Simulation summary

1. orthorhombic In₂RuFeSc₂ [Amm2]: MACE-MPA-0 (machine-learned potential) volume of the unit cell (Z = 2) 219.0 Å³
2. Cd4Zn2Al [I4/mmm]: vdW-DF-cx (remark: doubtful: it relaxed to a cell whose proportions differ from the given one's by over 8%) unit cell volume 282.8 Å³, number of formula units Z 2, volume per atom 20.20 Å³
3. tetragonal NbF₃ [I4/m]: DFT-r2SCAN unit cell volume 1581 Å³, number of formula units Z 24, volume per atom 16.47 Å³
4. hexagonal Cd₃Ti₄ [P6/mmm]: DFT-HSE06 (remark: doubtful) unit cell volume 129.8 Å³, number of atoms in the cell 7
5. orthorhombic Ga₄NAs₃ [Pmm2]: DFT (LDA) volume of the unit cell 152.6 Å³, number of formula units Z 1
6. BaPbHf2O6 [P4/mmm]: DFT-PBEsol unit cell volume 140.6 Å³, number of atoms in the cell 10
7. cubic Na₃TeF [Pm-3m]: DFT-r2SCAN unit cell volume 101.7 Å³, number of formula units Z 1, volume per atom 20.34 Å³
8. monoclinic Hf₂GeSiO₈ [C2/m]: SevenNet-0 (machine-learned potential) unit cell volume 257.7 Å³, number of atoms in the cell 24
9. cubic AlSrF₆ [Fm-3m]: mBEEF unit cell volume 599.6 Å³, number of atoms in the cell 32
10. La2FeO4 [I4/mmm]: PET-OMat-S (machine-learned potential) cell volume V 194.9 Å³, number of formula units Z 2, volume per atom 13.92 Å³
11. sulvanite-type NbCu₃S₄: PET-MAD-S 1.6 (machine-learned potential) conventional cell volume (8 atoms) 166.3 Å³
12. SmCoGe [Pnma]: DFT-PBEsol volume of the unit cell 205.5 Å³, number of atoms in the cell 12
13. orthorhombic Cd₂Mg₂RbKCs₂Sb₄ [Fmm2]: DFT-PBEsol volume of the unit cell 1623 Å³, number of atoms in the cell 48
14. rhombohedral GdNaSe₂ [R-3m]: r2SCAN+rVV10 volume of the conventional unit cell (hexagonal axes, Z = 3) 307.8 Å³
15. trigonal Hf₃SSe₅ [P31m]: HSE06+D3 volume of the unit cell (9 atoms) 225.8 Å³
16. monoclinic VMn₃PN₅ [P2₁]: DFT-r2SCAN conventional cell volume 224.8 Å³, number of atoms in the cell 20